Simulation summary

* Bi2NaRb2Sc in Ibam, #72: r2SCAN+rVV10 volume 37.9 Å³ per atom